- quicksilver (No. 12): PBE (remark: doubtful) unit cell volume (6 atoms) 182.1 Å³
- Rh$_{4}$MnNb$_{5}$ (No. 123): HSE06 unit cell volume 152.3 Å³, number of formula units Z 1
- HoRu₂Si₂ (I4/mmm): r2SCAN unit cell volume (10 atoms) 163.7 Å³, volume per atom 16.37 Å³
- FeTi$_{2}$N (No. 166): HSE06 unit cell volume (hexagonal axes) 148.0 Å³, number of formula units Z 3
- PoAlGaS$_{4}$ (No. 82): SCAN+rVV10 unit cell volume (Z = 2) 331.4 Å³
- CaS$_{2}$C$_{2}$O$_{6}$F$_{6}$ (No. 148): SevenNet-0+D3(BJ) (machine-learned potential) unit cell volume (hexagonal axes) 787.7 Å³, number of formula units Z 3, volume per atom 15.44 Å³
- Al$_{6}$Au$_{2}$Pt (No. 139): r2SCAN unit cell volume (18 atoms) 320.4 Å³
- WSc$_{2}$ (No. 129): r2SCAN unit cell volume (42 atoms) 919.8 Å³, volume per atom 21.90 Å³
- Al$_{8}$Ga$_{8}$Ag$_{16}$Se$_{31}$S (No. 1): HSEsol unit cell volume 1533 Å³, number of formula units Z 1
- RuTa$_{3}$ (No. 223): r2SCAN unit cell volume (Z = 2) 135.4 Å³
- Sc3AgC (Imma): r2SCAN unit cell volume (Z = 4) 364.6 Å³
- Nb3TaC3Si (P3m1): r2SCAN unit cell volume 200.4 Å³, number of atoms in the cell 16
- AlIn$_{2}$Ga$_{2}$N$_{5}$ (No. 166): r2SCAN unit cell volume (hexagonal axes, 30 atoms) 313.1 Å³
- BiKSe$_{2}$ (No. 166): LAK unit cell volume (hexagonal axes, Z = 3) 378.0 Å³, volume per atom 31.50 Å³
- lead chloroiodide (No. 62): rev-vdW-DF2 unit cell volume (12 atoms) 362.9 Å³
- B$_{4}$H$_{4}$S$_{6}$ (No. 1): r2SCAN+D4 unit cell volume 248.1 Å³, number of atoms in the cell 14
- Pd$_{2}$Cu$_{3}$Rh (No. 123): PBEsol unit cell volume 77.36 Å³, number of atoms in the cell 6, volume per atom 12.89 Å³
- Mn$_{3}$Cu$_{2}$F$_{10}$ (No. 2): r2SCAN+U unit cell volume 190.1 Å³, number of formula units Z 1
- BaLiB$_{9}$O$_{15}$ (No. 167): PBE+D3 unit cell volume (hexagonal axes, Z = 6) 1811 Å³
- AuAgPd$_{8}$ (No. 10): r2SCAN unit cell volume (Z = 1) 153.8 Å³
- tetragonal strontium tin oxide: HSE06 unit cell volume 263.6 Å³, number of formula units Z 4
- Sn$_{2}$SSe (No. 166): SevenNet-0 (machine-learned potential) unit cell volume (hexagonal axes) 317.2 Å³, number of formula units Z 3
- AsScSeTe$_{2}$ (No. 166): r2SCAN+rVV10 unit cell volume (hexagonal axes) 819.2 Å³, number of formula units Z 6
- SnLaAl (No. 194): OFR2 unit cell volume (Z = 2) 156.6 Å³
- AgPd$_{4}$ (No. 71): r2SCAN unit cell volume 153.5 Å³, number of formula units Z 2, volume per atom 15.35 Å³
- Ta$_{2}$BaKSi$_{6}$O$_{18}$ (No. 149): r2SCAN unit cell volume (28 atoms) 392.6 Å³, volume per atom 14.02 Å³
- K2(SH)I (P21/m): r2SCAN+rVV10 unit cell volume 305.2 Å³, number of formula units Z 2, volume per atom 30.52 Å³
- Be$_{2}$TeSe (No. 115): PBE+D3(BJ)+SOC unit cell volume 76.01 Å³, number of atoms in the cell 4
- GeAs (I4mm): r2SCAN unit cell volume (Z = 2) 81.38 Å³, volume per atom 20.35 Å³
- VHfS$_{2}$Se$_{2}$ (No. 164): LDA unit cell volume 115.6 Å³, number of atoms in the cell 6
- WSi (No. 221): PW91 unit cell volume 28.82 Å³, number of formula units Z 1, volume per atom 14.41 Å³
- gadolinium metaborate (No. 12): r2SCAN unit cell volume 467.6 Å³, number of atoms in the cell 40